[r2SCAN+U+rVV10] Sn2Cu7K2O12 (space group C2/m): unit-cell volume (Z = 2) = 650.0 Å³